DFT results

When the thorium tin iodide ThSnI6 (P-31c) is calculated with r²SCAN+rVV10, the rms vibrational amplitude of thorium in the c direction at 298 K is 0.131 angstrom, the root mean square atomic displacement (Th, ⊥ c, 298 K) is 0.135 angstrom, the rms vibrational amplitude of tin in the c direction at 298 K is 0.162 angstrom, the root mean square atomic displacement (Sn, ⊥ c, 298 K) is 0.163 angstrom, the rms vibrational amplitude of iodine in the c direction at 298 K is 0.188 angstrom and the root mean square atomic displacement (I, ⊥ c, 298 K) is 0.173 angstrom.
When δ-Pd2Al3 (P-3m1) is calculated with r²SCAN, the rms vibrational amplitude of palladium in the c direction at 298 K is 0.065 angstrom, the root mean square atomic displacement (Pd, ⊥ c, 298 K) is 0.069 angstrom, the rms vibrational amplitude of aluminum in the c direction at 298 K is 0.084 angstrom and the root mean square atomic displacement (Al, ⊥ c, 298 K) is 0.081 angstrom.
We ran r²SCAN on the magnesium mercury oxide Mg3HgO4 (Pmn21) and found that its RMS atomic displacement (O, a axis, 298 K) is 0.086 angstrom, its rms displacement of O along the b axis at 298 K is 0.086 angstrom and its rms vibrational amplitude of oxygen in the c direction at 298 K is 0.090 angstrom.
We ran r²SCAN on BeP4Si2Zn (I-4) and found that its rms vibrational amplitude of beryllium in the c direction at 298 K is 0.089 angstrom, its root mean square atomic displacement (Be, ⊥ c, 298 K) is 0.089 angstrom, its rms vibrational amplitude of zinc in the c direction at 298 K is 0.087 angstrom, its root mean square atomic displacement (Zn, ⊥ c, 298 K) is 0.085 angstrom, its rms vibrational amplitude of silicon in the c direction at 298 K is 0.072 angstrom and its root mean square atomic displacement (Si, ⊥ c, 298 K) is 0.073 angstrom.
When the strontium zinc bismuth phosphide Sr2ZnBiP (P21/m) is calculated with r²SCAN+rVV10, the RMS atomic displacement (Bi, a axis, 298 K) is 0.117 angstrom, the rms displacement of Bi along the b axis at 298 K is 0.096 angstrom, the rms vibrational amplitude of bismuth in the c direction at 298 K is 0.123 angstrom, the RMS atomic displacement (P, a axis, 298 K) is 0.108 angstrom, the rms displacement of P along the b axis at 298 K is 0.100 angstrom and the rms vibrational amplitude of phosphorus in the c direction at 298 K is 0.114 angstrom.
We ran r²SCAN on langasite-type Ga5HfLa3O14 and found that its rms vibrational amplitude of oxygen in the c direction at 298 K is 0.090 angstrom and its root mean square atomic displacement (O, ⊥ c, 298 K) is 0.104 angstrom.
We ran r²SCAN on Li3AlSiO5 (Pna21) and found that its RMS atomic displacement (Li, a axis, 298 K) is 0.101 angstrom, its rms displacement of Li along the b axis at 298 K is 0.100 angstrom, its rms vibrational amplitude of lithium in the c direction at 298 K is 0.107 angstrom, its RMS atomic displacement (Al, a axis, 298 K) is 0.064 angstrom, its rms displacement of Al along the b axis at 298 K is 0.068 angstrom and its rms vibrational amplitude of aluminum in the c direction at 298 K is 0.067 angstrom.
When Ga4Sb2SnTe (I-42m) is calculated with r²SCAN+rVV10, the rms vibrational amplitude of gallium in the c direction at 298 K is 0.114 angstrom, the root mean square atomic displacement (Ga, ⊥ c, 298 K) is 0.114 angstrom, the rms vibrational amplitude of tin in the c direction at 298 K is 0.108 angstrom, the root mean square atomic displacement (Sn, ⊥ c, 298 K) is 0.109 angstrom, the rms vibrational amplitude of antimony in the c direction at 298 K is 0.105 angstrom and the root mean square atomic displacement (Sb, ⊥ c, 298 K) is 0.104 angstrom.
When the scandium zirconium molybdenum oxide ScZrMoO6 (P42nm) is calculated with r²SCAN+U, the rms vibrational amplitude of oxygen in the c direction at 298 K is 0.072 angstrom and the root mean square atomic displacement (O, ⊥ c, 298 K) is 0.081 angstrom.
When Sr2CoScPO3 (P4/nmm) is calculated with r²SCAN, the rms vibrational amplitude of phosphorus in the c direction at 298 K is 0.082 angstrom, the root mean square atomic displacement (P, ⊥ c, 298 K) is 0.072 angstrom, the rms vibrational amplitude of oxygen in the c direction at 298 K is 0.114 angstrom and the root mean square atomic displacement (O, ⊥ c, 298 K) is 0.113 angstrom.
We ran r²SCAN+U on the barium nickel oxide Ba4NiO6 (R-3c) and found that its rms vibrational amplitude of barium in the c direction at 298 K is 0.089 angstrom, its root mean square atomic displacement (Ba, ⊥ c, 298 K) is 0.090 angstrom, its rms vibrational amplitude of nickel in the c direction at 298 K is 0.065 angstrom, its root mean square atomic displacement (Ni, ⊥ c, 298 K) is 0.068 angstrom, its rms vibrational amplitude of oxygen in the c direction at 298 K is 0.091 angstrom and its root mean square atomic displacement (O, ⊥ c, 298 K) is 0.092 angstrom.
We ran r²SCAN on CdCu2Se4Si (I-42m) and found that its rms vibrational amplitude of selenium in the c direction at 298 K is 0.102 angstrom and its root mean square atomic displacement (Se, ⊥ c, 298 K) is 0.102 angstrom.
We ran r²SCAN+rVV10 on SbTe (P-3m1) and found that its rms vibrational amplitude of antimony in the c direction at 298 K is 0.148 angstrom, its root mean square atomic displacement (Sb, ⊥ c, 298 K) is 0.110 angstrom, its rms vibrational amplitude of tellurium in the c direction at 298 K is 0.118 angstrom and its root mean square atomic displacement (Te, ⊥ c, 298 K) is 0.100 angstrom.
We ran r²SCAN on the barium copper osmium oxide Ba2CuOsO6 (I4/mmm) and found that its rms vibrational amplitude of oxygen in the c direction at 298 K is 0.103 angstrom and its root mean square atomic displacement (O, ⊥ c, 298 K) is 0.100 angstrom.
When N10Si7Sr (Pc) is calculated with r²SCAN, the RMS atomic displacement (Sr, a axis, 298 K) is 0.136 angstrom, the rms displacement of Sr along the b axis at 298 K is 0.100 angstrom, the rms vibrational amplitude of strontium in the c direction at 298 K is 0.168 angstrom, the RMS atomic displacement (Si, a axis, 298 K) is 0.055 angstrom, the rms displacement of Si along the b axis at 298 K is 0.055 angstrom and the rms vibrational amplitude of silicon in the c direction at 298 K is 0.052 angstrom.